| compound | space group | method | result |
|---|---|---|---|
| MgCu4ZnGa2 | P4/mmm | DFT-r2SCAN | energy above hull 66 meV/atom; cohesive energy 3.16 eV/atom; states at Fermi level 0.19 per eV per atom; unenhanced Sommerfeld coefficient 3.52 mJ/(mol K²); density 7.57 g/cm³ |
| ordered Hf₀.₅Zr₀.₅Al₃ | I4mm | DFT-r2SCAN | energy above hull 0.0 meV/atom; cohesive energy 4.68 eV/atom; states at Fermi level 0.26 per eV per atom; unenhanced Sommerfeld coefficient 2.44 mJ/(mol K²); density 5.26 g/cm³; formation energy with spin-orbit coupling -0.482 eV/atom |